MgSc$_2$HfN$_4$ [P2/m, monoclinic] | r²SCAN | unit cell volume 90.00 Å³ | number of atoms in the cell 8
LiCuSe [P4$_2$/mmc, tetragonal] | HSE | unit cell volume 100.9 Å³ | number of atoms in the cell 6